1. δ-H3AlO3: DFT (PBE) conventional cell volume 193.5 Å³, number of formula units Z 4
2. CsNpVO6 (Imma, orthorhombic): r2SCAN meta-GGA cell volume V (36 atoms) 567.4 Å³, volume per atom 15.76 Å³
3. Pb2TeSe (P4/mmm, tetragonal): rev-vdW-DF2 conventional cell volume 128.5 Å³, number of formula units Z 1
4. Rb2AgVS4 (Fddd, orthorhombic): BLYP cell volume V 2068 Å³, number of atoms in the cell 64